DFT results

CaIn (Pm-3m) by DFT-r2SCAN => volume 28.3 Å³/atom
RbCuAuCl$_6$ (P1) by r²SCAN+U+rVV10 => electrons per atom (filled shells, Rb 4p) 6.0, band centre from the valence band top (filled shells, Rb 4p) -8.69 eV, electrons per atom (filled shells, Cu 3d) 9.3, band centre from the valence band top (filled shells, Cu 3d) -3.31 eV, electrons per atom (filled shells, Au 5d) 9.0, band centre from the valence band top (filled shells, Au 5d) -3.77 eV